Simulation summary

HSE06 predicts that In2Al3As3Bi2 (R3m) has a unit-cell volume (hexagonal axes) of 853.9 Å³ and a number of atoms in the cell of 30. PET-MAD-S 1.6 (machine-learned potential) predicts that Ta2V3CN4 (I4/mmm) has a unit-cell volume (20 atoms) of 192.3 Å³ and a volume per atom of 9.613 Å³. GGA-PBEsol gives Mg2NBr (R-3m) a unit-cell volume (hexagonal axes, 12 atoms) of 181.1 Å³ and a volume per atom of 15.10 Å³. PET-OMAD-S (machine-learned potential) gives Ba2NiSbO6 (Fm-3m) a unit-cell volume of 513.5 Å³, a number of formula units Z of 4 and a volume per atom of 12.84 Å³.